DFT results

At the r²SCAN level, substitutional S on the C site (S(C)) (site 3 of 3) in Ti8C4O3 (C2/m) (on 1 of 8 sublattice sites) shows an electronic density of states near the Fermi level (within about 0.4 eV) of 0.449 states/eV per atom.

According to r²SCAN, Li2Mg2US6 (lithium magnesium uranium sulfide) (C2/m) has a magnitude of the Mg quadrupole coupling constant of 2.03 MHz, a highest-frequency Mg NQR line of 0.607 MHz, an electric field gradient V_zz at U of 1.70 ×10²¹ V/m² and an EFG asymmetry (U) of 0.73.

At the r²SCAN+rVV10 shifted to the HSE06 gap level, Li2Cu2PaTe4 (lithium copper protactinium telluride) (C2/m) shows an electronic dielectric constant of 12.3 and an α at 589 nm (direct transitions only) of 16 per μm.

According to r²SCAN, intermetallic AuBe12 (I4/mmm) (remark: elastically unstable) has an elastic stiffness C11 of 275 GPa, an elastic stiffness C12 of 61.4 GPa, an elastic stiffness C13 of 44.5 GPa, an elastic stiffness C33 of 255 GPa, an elastic stiffness C44 of -2.5 GPa and an elastic stiffness C66 of 78.7 GPa.

According to HSE, SnSiC (P-3m1) (in the unit cell of GeSiC) has a lowest q = 0 optical phonon frequency ν_opt (minus sign if imaginary) of 28.02 cm⁻¹.

At the r²SCAN+U+rVV10 level, Cr(BF4)Cl (C2/m) shows a m_e* of 20.00 m0.

At the GGA-PBEsol level, ScAlN2 (P4/mmm) (-1.2% biaxial strain in the (001) plane) (remark: without LO-TO splitting) shows a highest phonon wavenumber at q = 0 (without LO–TO splitting) of 621 cm⁻¹.

According to strained cells' levels (r²SCAN, without spin-orbit coupling), NaCuSe2 (sodium copper selenide) (Pnnm) has an electron deformation potential of 0.7 eV.

At the r²SCAN+rVV10 level, K2Dy2PaS6 (potassium dysprosium protactinium sulfide) (C2/m) shows a M_tot (excl. 4f) of 1 μB per formula unit and a magnetic polarization J with 4f moments omitted of 0.038 T.

At the HSE06+SOC level, holes in Y3ScS6 (yttrium scandium sulfide) (P21/m) shows a Seebeck coefficient (1e+18 cm⁻³ doping, 600 K) of 569 μV K⁻¹, a Seebeck coefficient (1e+19 cm⁻³ doping, 600 K) of 372 μV K⁻¹, a Seebeck coefficient (1e+20 cm⁻³ doping, 600 K) of 179 μV K⁻¹ and a Seebeck coefficient (1e+21 cm⁻³ doping, 600 K) of 27 μV K⁻¹.

According to r²SCAN+rVV10, Pt8GaAs (P4/m) has a magnetic moment per atom of 0.00 Bohr magnetons per atom.

According to HSE06+SOC, holes in La2N2Se (C2/c) has a Seebeck coefficient (1e+18 cm⁻³ doping, 600 K) of 672 μV K⁻¹, a Seebeck coefficient (1e+19 cm⁻³ doping, 600 K) of 473 μV K⁻¹, a Seebeck coefficient (1e+20 cm⁻³ doping, 600 K) of 277 μV K⁻¹ and a Seebeck coefficient (1e+21 cm⁻³ doping, 600 K) of 101 μV K⁻¹.

At the MACE-MPA-0 (machine-learned potential) level, a neutral vacancy on the Ga sublattice (V(Ga)) in intermetallic SrAg8Ga4 (C2/m) (pure-element reservoirs, 26-atom supercell) shows a ΔE_f of 0.65 eV.

According to r²SCAN+SOC, W substituting for V in Nb6VPd (I4/mmm) (1 in 4) has a substitutional energy of -0.08 eV.

According to r²SCAN, Ta4Mn2Si5 (tantalum manganese silicide) (Ibam) has a 5d-projected local density of states at the Fermi level per eV per tantalum atom of 0.57, a 3d-projected local density of states at the Fermi level per eV per manganese atom of 0.53 and a 3p-projected local density of states at the Fermi level per eV per silicon atom of 0.095.

At the r²SCAN+rVV10 with HSE06 band edges level, a Fdd2 PtF4(010)/Imm2 SrSi6N8(010) heterostructure shows a valence-band offset (film minus the substrate) of -2.03 eV and a conduction-band offset (film minus the substrate) of -3.17 eV.

According to r²SCAN+rVV10, amorphous Al70Si14Hf9La7 oxynitride with 16% N (remark: a learned potential made the glass) has an electronic dielectric constant ε_el of 3.25 and a zero-frequency dielectric constant of 10.3.

At the r²SCAN level, intermetallic Ba3Ag2Ga2 (C2/m) shows a dip position in the reflection spectrum of 440 nm and a reflectance at the dip minimum of 38 %.

According to MACE-MPA-0 (machine-learned potential), B3AlP2Sb2 (P3m1) has a lowest q = 0 optical phonon frequency ν_opt (minus sign if imaginary) of 69.92 cm⁻¹.

According to r²SCAN, Mg3ZnTe4 (P-43m) (remark: signs depend on the cell's orientation) has a second harmonic generation (SHG) coefficient d14 of 15.9 pm/V.

At the r²SCAN+rVV10 with HSE06 band edges level, the Au(111)/baddeleyite-structured HfO2(−111) interface shows an n-type barrier height of 2.43 eV. Experiment gives Au on HfO2 a Schottky barrier for electrons of 3.7 eV (ALD film on (100) Si, internal photoemission).

According to r²SCAN+SOC, holes in CdZn3Se4 (cadmium zinc selenide) (P-4m2) has a peak τ-scaled power factor σS²/τ at 300 K of 7.2 ×10¹⁰ W/(m K² s), a peak τ-scaled power factor σS²/τ at 600 K of 19 ×10¹⁰ W/(m K² s) and a peak τ-scaled power factor σS²/τ at 900 K of 32 ×10¹⁰ W/(m K² s).

According to r²SCAN, ScPuS3 (Pnma) has an a-axis hole effective mass of 7.4 m0, a hole effective mass along the b axis of 7.8 m0 and an effective hole mass along the crystallographic c axis of 11 m0.

According to HSE, LaCoAsO6 (C2) has a calculated min. direct gap of 2.87 eV.